Simulation summary

La$_4$N$_2$SeS$_2$ in C2/m, monoclinic; r2SCAN+rVV10; principal EFG component V$_{zz}$ at the S site: -1.95 ×10²¹ V/m²; S quadrupolar asymmetry parameter η$_Q$: 0.46; S quadrupolar coupling constant C$_Q$ (absolute value): 3.27 MHz; highest ν$_{NQR}$(S): 1.69 MHz
CuMn3Fe8O16 in R3m; r2SCAN+U; principal EFG component V$_{zz}$ at the Cu site: -6.52 ×10²¹ V/m²; Cu quadrupolar asymmetry parameter η$_Q$: 0.00; Cu quadrupolar coupling constant C$_Q$ (absolute value): 34.7 MHz; highest ν$_{NQR}$(Cu): 17.3 MHz
CaCo2GeAs in I4mm; r²SCAN; principal EFG component V$_{zz}$ at the Ca site: -1.25 ×10²¹ V/m²; Ca quadrupolar asymmetry parameter η$_Q$: 0.27; Ca quadrupolar coupling constant C$_Q$ (absolute value): 1.23 MHz; highest ν$_{NQR}$(Ca): 0.262 MHz; principal EFG component V$_{zz}$ at the Co site: -2.58 ×10²¹ V/m²; Co quadrupolar asymmetry parameter η$_Q$: 0.56
SrYS$_2$ in R-3m, rhombohedral; r²SCAN; principal EFG component V$_{zz}$ at the Sr site: -1.81 ×10²¹ V/m²; Sr quadrupolar asymmetry parameter η$_Q$: 0.00; Sr quadrupolar coupling constant C$_Q$ (absolute value): 13.4 MHz; highest ν$_{NQR}$(Sr): 2.23 MHz; principal EFG component V$_{zz}$ at the Y site: 0.53 ×10²¹ V/m²; Y quadrupolar asymmetry parameter η$_Q$: 0.00
TiNi$_4$Pt in F-43m, cubic; r²SCAN; principal EFG component V$_{zz}$ at the Ti site: 0.00 ×10²¹ V/m²; principal EFG component V$_{zz}$ at the Ni site: 0.80 ×10²¹ V/m²; Ni quadrupolar asymmetry parameter η$_Q$: 0.00; Ni quadrupolar coupling constant C$_Q$ (absolute value): 3.13 MHz; highest ν$_{NQR}$(Ni): 1.56 MHz; principal EFG component V$_{zz}$ at the Pt site: 0.00 ×10²¹ V/m²
La$_3$Rh$_2$In$_3$Ge in P-62m, hexagonal; r²SCAN; principal EFG component V$_{zz}$ at the La site: -7.83 ×10²¹ V/m²; La quadrupolar asymmetry parameter η$_Q$: 0.68; La quadrupolar coupling constant C$_Q$ (absolute value): 39.0 MHz; highest ν$_{NQR}$(La): 7.95 MHz; principal EFG component V$_{zz}$ at the Rh site: 14.7 ×10²¹ V/m²; Rh quadrupolar asymmetry parameter η$_Q$: 0.00
BaAu$_2$Al$_2$ in I4/mmm, tetragonal; r²SCAN; principal EFG component V$_{zz}$ at the Ba site: 2.29 ×10²¹ V/m²; Ba quadrupolar asymmetry parameter η$_Q$: 0.00; Ba quadrupolar coupling constant C$_Q$ (absolute value): 13.1 MHz; highest ν$_{NQR}$(Ba): 6.53 MHz; principal EFG component V$_{zz}$ at the Al site: -0.64 ×10²¹ V/m²; Al quadrupolar asymmetry parameter η$_Q$: 0.00
NaTl$_3$Be$_2$F$_8$ in P-3m1, trigonal; r²SCAN; principal EFG component V$_{zz}$ at the Na site: -0.186 ×10²¹ V/m²; Na quadrupolar asymmetry parameter η$_Q$: 0.00; Na quadrupolar coupling constant C$_Q$ (absolute value): 0.468 MHz; highest ν$_{NQR}$(Na): 0.234 MHz; principal EFG component V$_{zz}$ at the Be site: -0.144 ×10²¹ V/m²; Be quadrupolar asymmetry parameter η$_Q$: 0.00
Cs$_2$Hg$_2$PdCl$_8$ in C2/m, monoclinic; r2SCAN+rVV10; principal EFG component V$_{zz}$ at the Cs site: -6.25 ×10²¹ V/m²; Cs quadrupolar asymmetry parameter η$_Q$: 0.56; Cs quadrupolar coupling constant C$_Q$ (absolute value): 0.519 MHz; highest ν$_{NQR}$(Cs): 0.107 MHz
LaRuAl$_{11}$ in C2/m, monoclinic; r²SCAN; principal EFG component V$_{zz}$ at the La site: -3.81 ×10²¹ V/m²; La quadrupolar asymmetry parameter η$_Q$: 0.41; La quadrupolar coupling constant C$_Q$ (absolute value): 19.0 MHz; highest ν$_{NQR}$(La): 3.99 MHz; principal EFG component V$_{zz}$ at the Ru site: -0.89 ×10²¹ V/m²; Ru quadrupolar asymmetry parameter η$_Q$: 0.69
CaSb$_3$F$_{15}$ in P2$_1$2$_1$2$_1$, orthorhombic; r²SCAN; principal EFG component V$_{zz}$ at the Ca site: -0.87 ×10²¹ V/m²; Ca quadrupolar asymmetry parameter η$_Q$: 0.91; Ca quadrupolar coupling constant C$_Q$ (absolute value): 0.860 MHz; highest ν$_{NQR}$(Ca): 0.168 MHz
Na$_2$MgHfO$_4$ in P2/m, monoclinic; r²SCAN; principal EFG component V$_{zz}$ at the Mg site: 0.97 ×10²¹ V/m²; Mg quadrupolar asymmetry parameter η$_Q$: 0.55; Mg quadrupolar coupling constant C$_Q$ (absolute value): 4.65 MHz; highest ν$_{NQR}$(Mg): 1.32 MHz; principal EFG component V$_{zz}$ at the Hf site: -21.9 ×10²¹ V/m²; Hf quadrupolar asymmetry parameter η$_Q$: 0.97
Cu$_2$GaSe$_3$ in Imm2, orthorhombic; r²SCAN; principal EFG component V$_{zz}$ at the Cu site: -1.14 ×10²¹ V/m²; Cu quadrupolar asymmetry parameter η$_Q$: 0.58; Cu quadrupolar coupling constant C$_Q$ (absolute value): 6.04 MHz; highest ν$_{NQR}$(Cu): 3.18 MHz; principal EFG component V$_{zz}$ at the Ga site: -2.46 ×10²¹ V/m²; Ga quadrupolar asymmetry parameter η$_Q$: 0.67
HfTi$_5$Al$_3$ in P6$_3$/mcm, hexagonal; r²SCAN; principal EFG component V$_{zz}$ at the Hf site: 8.50 ×10²¹ V/m²; Hf quadrupolar asymmetry parameter η$_Q$: 0.00; Hf quadrupolar coupling constant C$_Q$ (absolute value): 693 MHz; highest ν$_{NQR}$(Hf): 148 MHz; principal EFG component V$_{zz}$ at the Al site: 0.98 ×10²¹ V/m²; Al quadrupolar asymmetry parameter η$_Q$: 0.64
C18H36F6N4NiO6S4 in P-1; r2SCAN+rVV10; principal EFG component V$_{zz}$ at the Ni site: -15.8 ×10²¹ V/m²; Ni quadrupolar asymmetry parameter η$_Q$: 0.31; Ni quadrupolar coupling constant C$_Q$ (absolute value): 61.8 MHz; highest ν$_{NQR}$(Ni): 31.4 MHz
Ca$_2$Ni$_4$PdAs$_3$ in P-4m2, tetragonal; r²SCAN; principal EFG component V$_{zz}$ at the Ca site: -0.53 ×10²¹ V/m²; Ca quadrupolar asymmetry parameter η$_Q$: 0.28; Ca quadrupolar coupling constant C$_Q$ (absolute value): 0.523 MHz; highest ν$_{NQR}$(Ca): 0.111 MHz